DFT results

[MACE-MPA-0 (machine-learned potential)] InTiO2 (space group #12): unit cell volume (Z = 2) = 122.5 Å³
[LDA] Mg4Se3S (space group #221): cell volume V = 154.9 Å³, number of formula units Z = 1, volume per atom = 19.36 Å³